First-principles data

[r²SCAN] Na3Li5F8 (F222): unit-cell volume (64 atoms) = 616.3 Å³
[HSEsol] HfZr₃B₄ (No. 8): unit-cell volume = 209.6 Å³, number of formula units Z = 2
[DFT-LDA] BSb (No. 216): unit-cell volume (8 atoms) = 139.7 Å³
[r²SCANh] NaTmZnWO₆ (No. 4): unit-cell volume (20 atoms) = 224.4 Å³
[optB86b-vdW] CsYZnSe3 (Cmcm): unit-cell volume (Z = 4) = 709.7 Å³
[MACE-MPA-0 (machine-learned potential)] ordered Hf₁.₅Ti₀.₅CN (No. 25): unit-cell volume (8 atoms) = 92.50 Å³
[r²SCAN] K₄Ga₃AlO₈ (No. 29): unit-cell volume = 951.0 Å³, number of formula units Z = 4
[GGA-PBEsol] Sr₂NI (No. 166): unit-cell volume (hexagonal axes) = 314.0 Å³, number of formula units Z = 3